Computed values

r²SCAN gives Co2P [Pnma] a formation energy relative to the convex hull of 50 meV per atom, an E_coh of 4.69 eV per atom, a N(E_F) of 0.25 per eV per atom, a Sommerfeld constant without mass enhancement of 1.80 mJ/(mol K²) and a D_calc of 7.75 g/cc. Measurements on it find a density of 7.55 g/cm³ (X-ray).
r²SCAN predicts that Ba₂RhPd₃In₄ [P4̄m2, No. 115] has a formation energy relative to the convex hull of 31 meV per atom, an E_coh of 3.77 eV per atom, a N(E_F) of 0.67 per eV per atom, a Sommerfeld constant without mass enhancement of 15.9 mJ/(mol K²) and a D_calc of 7.87 g/cc.
r2SCAN+U gives NiNb2O6 [Pbcn] a phonon contribution to the entropy (T = 50 K) of 6.3 J/(mol K), a phonon contribution to the entropy (T = 100 K) of 31.5 J/(mol K), a phonon contribution to the entropy (T = 200 K) of 98.1 J/(mol K), a phonon contribution to the entropy (T = 298 K) of 158.4 J/(mol K), a phonon contribution to the entropy (T = 600 K) of 290.7 J/(mol K) and a phonon contribution to the entropy (T = 1000 K) of 399.6 J/(mol K).
r2SCAN+rVV10 predicts that Y₆Si₂Te₃Se [C2/m, No. 12] has a formation energy relative to the convex hull of 11 meV per atom, an E_coh of 5.35 eV per atom, a N(E_F) of 0.35 per eV per atom, a Sommerfeld constant without mass enhancement of 9.7 mJ/(mol K²), a D_calc of 5.42 g/cc and a formation energy per atom including spin-orbit coupling of -1.524 eV per atom.
r²SCAN gives Sc₂Pt₃ [Fdd2, No. 43] a formation energy relative to the convex hull of 70 meV per atom, an E_coh of 6.21 eV per atom, a N(E_F) of 0.38 per eV per atom, a Sommerfeld constant without mass enhancement of 4.45 mJ/(mol K²), a D_calc of 12.88 g/cc and a formation energy per atom including spin-orbit coupling of -1.153 eV per atom.
r2SCAN+rVV10 gives RbKAs [Pmma] a formation energy relative to the convex hull of 55 meV per atom, an E_coh of 2.06 eV per atom, a N(E_F) of 0.60 per eV per atom, a Sommerfeld constant without mass enhancement of 4.23 mJ/(mol K²) and a D_calc of 2.88 g/cc.
r2SCAN+rVV10 predicts that glassy As₄₈Te₅₂ (remark: a learned potential made the glass) has a phonon contribution to the entropy at 300 K of 5.52 k_B per atom and a zero-point vibrational energy of 21.5 meV per atom.
r²SCAN gives Sc₃MnSi₃ [C2/m, No. 12] a formation energy relative to the convex hull of 10 meV per atom, an E_coh of 4.97 eV per atom, a N(E_F) of 0.56 per eV per atom, a Sommerfeld constant without mass enhancement of 9.24 mJ/(mol K²) and a D_calc of 3.73 g/cc.
r²SCAN predicts that Sc₂Bi [P4/nmm, No. 129] has a formation energy relative to the convex hull of 0.0 meV per atom, an E_coh of 4.11 eV per atom, a N(E_F) of 0.64 per eV per atom, a Sommerfeld constant without mass enhancement of 4.50 mJ/(mol K²), a D_calc of 6.74 g/cc and a formation energy per atom including spin-orbit coupling of -0.628 eV per atom.
PBEsol+DMFT gives CoAgSn₂ [P3̄m1, No. 164] an electronic specific heat coefficient of 8.044 mJ/(mol K²).
r²SCAN gives cubic GdNiSb a molar heat capacity at constant volume at 50 K of 26.7 J/(mol K), a molar heat capacity at constant volume at 100 K of 55.2 J/(mol K), a molar heat capacity at constant volume at 200 K of 69.0 J/(mol K), a molar heat capacity at constant volume at 298 K of 72.3 J/(mol K), a molar heat capacity at constant volume at 600 K of 74.1 J/(mol K) and a molar heat capacity at constant volume at 1000 K of 74.7 J/(mol K).
r2SCAN+rVV10 gives glassy 38.7Ga₂O₃–29.4In₂O₃–31.9SnO₂ (mol%) (remark: a learned potential made the glass) a phonon contribution to the entropy at 300 K of 2.45 k_B per atom and a zero-point vibrational energy of 67.0 meV per atom.
r²SCAN predicts that Ba₂AlGe₂ [Ibam, No. 72] has a formation energy relative to the convex hull of 37 meV per atom, an E_coh of 3.68 eV per atom, a N(E_F) of 0.52 per eV per atom, a Sommerfeld constant without mass enhancement of 6.15 mJ/(mol K²) and a D_calc of 4.61 g/cc.
PBEsol+DMFT gives BaIrNiAs₂ [I4̄m2, No. 119] an electronic specific heat coefficient of 9.700 mJ/(mol K²).
r²SCAN predicts that ordered Au₃In₀.₇₅Ga₀.₂₅ [P4/mmm, No. 123] has a formation energy relative to the convex hull of 46 meV per atom, an E_coh of 3.28 eV per atom, a N(E_F) of 0.32 per eV per atom, a Sommerfeld constant without mass enhancement of 3.04 mJ/(mol K²), a D_calc of 15.94 g/cc and a formation energy per atom including spin-orbit coupling of -0.090 eV per atom.
r²SCAN gives CdBeS2 [P-4m2] a phonon contribution to the entropy (T = 50 K) of 11.6 J/(mol K), a phonon contribution to the entropy (T = 100 K) of 32.0 J/(mol K), a phonon contribution to the entropy (T = 200 K) of 71.6 J/(mol K), a phonon contribution to the entropy (T = 298 K) of 102.8 J/(mol K), a phonon contribution to the entropy (T = 600 K) of 166.8 J/(mol K) and a phonon contribution to the entropy (T = 1000 K) of 216.4 J/(mol K).